First-principles data

scheelite-type lutetium orthovanadate (112), outermost layer O, subsurface 2 O, from the bulk band edges; DFT (r2SCAN); surface electron affinity χ: 4.80 eV
Au5KCs4 (110) (P4/mmm), t_film = 5.9 Å; TASK; surface electron affinity χ: 0.46 eV
Cd2BaCs2Te4 (010) (C2/m), t_film = 7.1 Å; hybrid DFT (HSE06); surface electron affinity χ: 2.63 eV
CaB2C2 (I4/mcm), (103) surface, ending in BC over Ca, from the bulk band edges; DFT (r2SCAN); surface electron affinity χ: 3.12 eV
Ga5As4Sb (100) (I-4m2), t_film = 4.1 Å; DFT (r2SCAN); surface electron affinity χ: 3.75 eV
Fe2Mg3O7 (100) (Cmc2_1), outermost layer O, subsurface Mg, from the bulk band edges; hybrid DFT (HSE06); surface electron affinity χ: 4.43 eV
Cu2In2Se3S (C2), (001) surface, ending in Cu over Se, from the bulk band edges; DFT (r2SCAN); surface electron affinity χ: 4.91 eV
Rb4P2S6·6H2O (P21/c), (100) surface, ending in half a plane of H over H, O, H, O, H, half a plane of H and Rb, from the bulk band edges; hybrid DFT (HSE06); surface electron affinity χ: 0.42 eV
VNa2KO4 (100) (I-42m), t_film = 5.7 Å; vdW-DF-cx; surface electron affinity χ: 1.83 eV
K2In2B2P4O18H2 (001) (P-1), outermost layer O, subsurface K, from the bulk band edges; hybrid DFT (HSE06); surface electron affinity χ: 1.99 eV
Hf3SiO8 (I-42m), (101) surface, ending in O over Hf and O, from the bulk band edges; DFT (r2SCAN); surface electron affinity χ: 1.75 eV
RbMgIrCl6 (P312), (11-20) surface, 9.4 Å film; HSEsol+SOC; surface electron affinity χ: 4.71 eV
Ba2Ta6O21Te2 (001) (C2/m), outermost layer a half layer of O, subsurface Ba, from the bulk band edges; DFT (r2SCAN); surface electron affinity χ: 2.58 eV
barium zinc oxysulfide (BaZnOS) (Pca2_1), (100) surface, t_film = 9.4 Å; vdW-DF3-opt1; surface electron affinity χ: 2.54 eV
SbAsTe3 (Pnma), sheet, 2 layers; sX-LDA; surface electron affinity χ: 4.33 eV
Tl2Sn2S3 (C2/c), (100) surface, ending in S over TlSn, from the bulk band edges; r2SCAN+rVV10; surface electron affinity χ: 3.89 eV